{"formula": "Nb₆PbSn", "sg": "Pm3̄", "xc": "r2SCAN meta-GGA", "remark": "the magnetic order is undecided", "M_tot [μB per formula unit]": 0.8}
{"formula": "ThMnCo₄", "sg": "F4̄3m", "xc": "r2SCAN meta-GGA", "net magnetic moment [μB per formula unit]": 9.2}
{"formula": "K2OsCl5Br", "sg": "I4mm", "xc": "RPBE", "remark": "another spin order may be lower", "magnetic moment per formula unit [μB]": 2.00}
{"formula": "Mn₉Pt₈B₂", "sg": "Cmmm", "xc": "r2SCAN meta-GGA", "net moment [μB/formula unit]": 0.00}
{"formula": "Li₃PS₄", "sg": "R3m", "xc": "r2SCAN meta-GGA", "magnetic moment [μB per formula unit]": 0.00}
{"formula": "GeO₂", "sg": "I4̄m2", "xc": "GGA-PBE", "total spin moment per formula unit [μB]": 0.00}
{"formula": "Ag4MnSeO6", "sg": "C2/c", "xc": "r2SCAN meta-GGA", "total spin moment [μB/formula unit]": 0.00}
{"formula": "Mg₃Co₈Ni₁₂B₆", "sg": "Fm3̄m", "xc": "r2SCAN meta-GGA", "remark": "the magnetic order is undecided", "magnetic moment [μB/formula unit]": 10.99}